DFT results

crystal  symmetry  method  entropy S at T = 298.15 K [J/(mol K)]
BaAg2Se2  I4/mmm  r2SCAN meta-GGA  244.25
tetragonal YInN₂  I4₁/amd, No. 141  PET-OMAD-S (machine-learned potential)  94.08
tetragonal PdSi  P4/nmm, No. 129  r2SCAN meta-GGA  59.46
cristobalite-type BPO₄  -  PET-OMAD-S (machine-learned potential)  65.04